CsNbO3 in Pbcm was studied in r2SCAN, where its energy gain on self-trapping of an excess electron equals 0.74 eV, its separation between the self-trapped electron level and the bottom of the conduction band equals 1.93 eV and its depth of the self-trapped electron level on Nb equals 1.93 eV.